Calculated properties

compound, space group, method, remark, result
Li2VScO4, P2/m, DFT-PBEsol, another spin order may be lower, magnetic moment 2.0 μB/formula unit
RbNbB2O6, Cmc2_1, DFT (r2SCAN), -, net magnetic moment per formula unit 0.00 μB
Cs4TaS4Cl, Pmc2_1, DFT (r2SCAN), -, net moment per formula unit 0.00 μB
Rb2SnO3, Cmcm, DFT (r2SCAN), -, magnetic moment 0.00 μB/formula unit
Fe3Ni2, Pmna, DFT (r2SCAN), -, total spin moment 9.52 μB per formula unit
CsRaBiThO6, P4/nmm, DFT (r2SCAN), -, total magnetic moment 0.00 μB per formula unit
ZrTaSe4, P2/m, r2SCAN+rVV10, -, net magnetic moment 0.00 μB per formula unit
Y2Zn2S5, P-4m2, DFT (r2SCAN), -, total spin moment per formula unit 0.00 μB
ScS2, Pnma, DFT (r2SCAN), -, total spin moment per formula unit 0.00 μB
CaCoCu4O6, Pmm2, PBEsol+SOC, another spin order may be lower, total magnetic moment per formula unit 2.5 μB
Fe4Pd2PtNi, C2/m, DFT-PBEsol, another spin order may be lower, net moment 13.14 μB/formula unit
Co2Pd, P-3m1, DFT-PBEsol, -, total spin moment per formula unit 3.74 μB